compound	space group	method	remark	result
Tl2TeS8	P-1	r2SCAN+rVV10	-	cell volume (11 atoms) 311.2 Å³; volume per atom 28.29 Å³
CaNbB4	P6/mmm	DFT-r2SCAN	-	cell volume 62.81 Å³; number of formula units Z 1
Rb4NCl	C2/m	PET-OMat-S (machine-learned potential)	doubtful: it relaxed to a cell whose proportions differ from the given one's by over 8%	cell volume (Z = 2) 639.3 Å³; volume per atom 53.27 Å³
BiAlSb2Te6	R3m	optB88-vdW	-	cell volume (hexagonal axes, 30 atoms) 999.1 Å³
InGaSe2	I222	DFT-r2SCAN	-	cell volume (16 atoms) 417.8 Å³
α-quartz GeO2	P3221	MACE-MPA-0+D3(BJ) (machine-learned potential)	-	cell volume (9 atoms) 123.9 Å³
Cd2ZnHg5S2Te6	Cm	SOGGA11	-	cell volume 1116 Å³; number of formula units Z 2; volume per atom 34.88 Å³
trigonal Te	-	DFT-PBEsol	-	cell volume (3 atoms) 95.38 Å³
Hf3TiO8	C2/m	SevenNet-0 (machine-learned potential)	-	cell volume 292.9 Å³; number of atoms in the cell 24
Cd3ZnTe4	Pmc21	bond-order (force field)	-	cell volume (16 atoms) 516.2 Å³
Sn4As3	R-3m	rev-vdW-DF2	-	cell volume (hexagonal axes) 538.9 Å³; number of atoms in the cell 21
TaTi2Fe	Ama2	MACE-MPA-0 (machine-learned potential)	doubtful: it relaxed to a cell whose proportions differ from the given one's by over 8%	cell volume 245.1 Å³; number of formula units Z 4; volume per atom 15.32 Å³